Simulation summary

Q: What does MACE-MPA-0 (machine-learned potential) give for tetragonal W₂SO₅ in P4mm (biaxially strained by +0.5% in the (110) plane) (remark: doubtful: it relaxed to a cell whose proportions differ from the given one's by over 8%)?
A: The lowest optical phonon at the zone centre (negative if imaginary) is -57.72 cm⁻¹.

Q: What does r2SCAN meta-GGA give for MnGa2S4 in P-42m (at 600 K)?
A: The lattice thermal conductivity within one 100 nm grain (a) is 5.1 W/(m K), the lattice thermal conductivity within one 100 nm grain (b) is 5.1 W/(m K) and the lattice thermal conductivity within one 100 nm grain (c) is 2.3 W/(m K).

Task: estimate the r2SCAN + SOC result for holes in ZrSe2 in R-3m (remark: The undoped crystal's own electrons and holes change the coefficient by 10 μV/K or more up to 10¹⁹ per cm³ at 600 K and up to 10¹⁹ at 900 K, and the second set's often at heavier doping and lower temperature too. Those values, of which some even have their sign reversed, hang on the gap, and on giving electrons and holes the same relaxation time. r2SCAN usually makes a gap too narrow. HSE06 gives these bands a gap of 0.71 eV).
Answer: highest power factor over relaxation time (with a coefficient of at least 100 microvolt per K, 300 K) 7.9 ×10¹⁰ W/(m K² s)

Task: estimate the PBEsol+D3(BJ) result for orthorhombic CaMgHgF₆ (calcium magnesium mercury fluoride) in Imm2 (remark: doubtful: it includes the strain energy of another functional's geometry).
Answer: formation energy -2.92 eV per atom